Simulation summary

1. Ag3AsS3 [R3c]: r2SCAN optical dielectric constant 7.50, optical refractive index 2.74, birefringence 0.264, reflectance in the transparent region below the gap 0.216, electronic part of the polarisability (α_el) 24.8 Å³ per formula unit, highest polar longitudinal optical phonon frequency 361 cm⁻¹; vs measured: electronic permittivity 6.3 (proustite, along c, 295 K), refractive index 2.98 (single crystal, at 633 nm, light polarisation listed as parallel, [001] acoustic wave), size of the birefringence 0.2 (proustite, approximate, over most of transmission band, negative uniaxial)
2. monoclinic Sr2Ti6O13 [C2/m]: HSE06 optical dielectric constant 6.19, optical refractive index 2.49, birefringence 0.637, reflectance in the transparent region below the gap 0.182, electronic part of the polarisability (α_el) 39.4 Å³ per formula unit
3. triplite Mn2(PO4)F: r²SCAN+U and HSE06 optical dielectric constant 2.82, ε_ion 11.9, optical refractive index 1.68, birefringence 0.022, reflectance in the transparent region below the gap 0.064, electronic part of the polarisability (α_el) 8.64 Å³ per formula unit
4. hexagonal RbCa(CO3)F [P-62m]: HSE06 optical dielectric constant 2.28, optical refractive index 1.51, birefringence 0.104, reflectance in the transparent region below the gap 0.041, electronic part of the polarisability (α_el) 7.68 Å³ per formula unit
5. olivine-type Mg2SiSe4: r2SCAN optical dielectric constant 5.48, ε_ion 4.61, optical refractive index 2.34, birefringence 0.124, reflectance in the transparent region below the gap 0.161, electronic part of the polarisability (α_el) 23.5 Å³ per formula unit
6. monoclinic Rb2CdP2O7 [P2_1/c]: HSE06 optical dielectric constant 2.32, optical refractive index 1.52, birefringence 0.027, reflectance in the transparent region below the gap 0.043, electronic part of the polarisability (α_el) 15.3 Å³ per formula unit
7. LiVSi2O6 [C2/c]: HSE06 optical dielectric constant 3.09, optical refractive index 1.76, birefringence 0.056, reflectance in the transparent region below the gap 0.076, electronic part of the polarisability (α_el) 10.2 Å³ per formula unit
8. monoclinic InTeBr [P2_1/c]: r²SCAN and r²SCAN+rVV10 optical dielectric constant 5.80, ε_ion 4.51, optical refractive index 2.41, birefringence 0.388, reflectance in the transparent region below the gap 0.171, electronic part of the polarisability (α_el) 15.3 Å³ per formula unit
9. Zr2ON2 [P1]: HSE06 optical dielectric constant 6.46, optical refractive index 2.54, birefringence 0.041, reflectance in the transparent region below the gap 0.189, electronic part of the polarisability (α_el) 10.1 Å³ per formula unit
10. cubic Mn-I boracite (Mn3B7O13I): HSE06 optical dielectric constant 3.43, optical refractive index 1.85, birefringence 0.000, reflectance in the transparent region below the gap 0.089, electronic part of the polarisability (α_el) 25.0 Å³ per formula unit